crystal; symmetry; theory; remark; result
InSe; C2/m, monoclinic; r2SCAN+rVV10; -; "electric field gradient Vzz at In -14.8 ×10²¹ V/m²; asymmetry parameter of the electric field gradient at In 0.59; absolute value of the nuclear quadrupole coupling constant of indium 277 MHz; highest nuclear quadrupole resonance frequency of indium 44.8 MHz; electric field gradient Vzz at Se -6.94 ×10²¹ V/m²; asymmetry parameter of the electric field gradient at Se 0.09"
SnAu₂BaS₄; C222₁, orthorhombic; r2SCAN and r2SCAN+rVV10; signs depend on the cell's orientation; "electronic contribution to the Pockels coefficient r63 -1.13 pm/V; electronic contribution to the Pockels coefficient r41 -1.31 pm/V; electronic contribution to the Pockels coefficient r52 -0.96 pm/V"
t-HfO₂(001) on top of Ba₂OTe(001); -; r2SCAN+rVV10 with HSE06 band edges; -; "VBO (film − the substrate) -2.88 eV; CBO (film − the substrate) 1.01 eV"
GaLiRb₂Br₆; Fm-3m, cubic; HSE06 hybrid DFT; -; "calculated Eg (direct) 2.42 eV; calculated Eg^SOC 2.32 eV"